DFT results

r2SCAN+rVV10 run on CuS3I (space group P1) finished: volume = 25.6 Å³ per atom
r2SCAN+rVV10 run on NH4Li(NH3)4PNH2S3·NH3 (space group P-1, triclinic) finished: hole mass (at 8° from b) = 3.5 m_e, hole mass (at 19° from the normal to the bc plane) = 17 m_e, hole mass (at 18° from c) = 32 m_e